DFT results

HSE gives Hf2CSn (R3m) a near-Fermi-level density of states (DOS, window half-width ≈ 0.2 eV) of 0.282 states/eV per atom and an average electron speed at the Fermi level of 7.795 10⁵ m/s.
r²SCAN gives roquesite (CuInS2) an energy above the hull (EAH) of 0.0 meV/atom, a cohesive energy Ec of 3.69 eV atom⁻¹ and a ρ_calc of 4.75 g/cm³. In experiments on it, the density is 4.74 g/cm³ (roquesite, chalcopyrite type, from X-ray cell).
r²SCAN+U predicts that manganese vanadium oxide (Mn2VO4) (Cm) has an effective electron mass at 18° to the ab-plane normal of 1.0 m0, an electron effective mass me* along the b direction of 5.4 m0 and an electron effective mass in a direction tilted 18 degrees from the a axis of 8.9 m0.
HSE gives RuO2 (P42/mnm) a hole effective mass along the heaviest direction of 1.6 m0, a valence band DOS mass of 1.5 m0 and an effective density of states in the valence band at 300 K of 4.8e+19 per cm³.
r²SCAN+rVV10 shifted to the HSE06 gap gives potassium lanthanum plutonium sulfide (K2LaPuS4) (P2/m) an index of refraction at 589 nm almost perpendicular to the ab-plane of 2.08, a refractive index at 589 nm in a direction 3° from the a axis of 2.28 and a refractive index for 589 nm light polarised parallel to the b-axis of 2.32.
r²SCAN predicts that lanthanum magnesium aluminum oxide (La8MgAl7O24) (Pm-3m) has an average QTAIM charge of La of 2.16 e, an average QTAIM charge of Mg of 1.75 e, an average QTAIM charge of Al of 2.59 e and an average QTAIM charge of O of -1.55 e.
r²SCAN gives the Ta-Rh-Ir compound Ta4Rh5Ir4 (I4/m) a reflectance at 450 nm of 58 %, a reflectance at 550 nm of 58 %, a reflectance at 633 nm of 57 % and a reflectance at 650 nm of 58 %.
HSE gives lithium calcium osmium oxide (LiCa3OsO6) (R-3c) an electronic part of the relative permittivity (εel) of 4.16, a refractive index of 2.04, a birefringence of 0.000, a normal-incidence reflectivity from ε∞ of 0.117 and an electronic contribution to the polarizability of 16.3 Å³ per formula unit.
r²SCAN with HSE06 band edges predicts that a chlorine-on-sulfur substitution in FePS (P21/c) has a spectral width of the emission at T = 300 K (h⁺ capture, initial q = 0) of 0.24 eV.
r²SCAN gives a-Ge32S35Si33 (remark: a learned potential made the glass) a static relative permittivity of 12.458.
HSE predicts that lanthanum osmium aluminum boride (LaOs2Al2B) (P4/mmm) has a near-Fermi-level density of states (DOS, window half-width ≈ 0.2 eV) of 0.270 states/eV per atom.
HSE predicts that a (100)-oriented Ca2MgAl2Si3O12 surface (P-1) (terminated by 2 O (out of Si2O4) over Si2O2 (out of Si2O4) and O, from the bulk band edges) has a surface ionisation energy of 9.40 eV.